DFT results

compound & symmetry & theory & remark & formation energy referenced to the Pmmm phases of PbCdSn$_2$Se$_4$ and PbCdSn$_2$Te$_4$ [meV atom⁻¹] \\
\hline
PbCdSn2Te2Se2 & Pmmm & r2SCAN+rVV10 & doubtful: the cell and its end members may not have kept one structure & 41.09 \\